First-principles data

Formula	Symmetry	Method	States at the Fermi level [per eV per atom]
Os3Pu2Si	R-3m	r2SCAN meta-GGA	1.51
MnPt7Sb2	I4/mmm	r2SCAN meta-GGA	0.44
Cl7Cr2Tl3	I4/mmm	r²SCAN+U+rVV10	0.16
Ag2Ca6N	P21/c	r2SCAN meta-GGA	0.47
SrAlSn3	I4mm	r2SCAN meta-GGA	0.32
Hf4NiPt3	Pm	r2SCAN meta-GGA	0.64
Co12P7Yb2	P-6	r2SCAN meta-GGA	0.46
B2Rh5SbSc2	P4/mbm	r2SCAN meta-GGA	0.27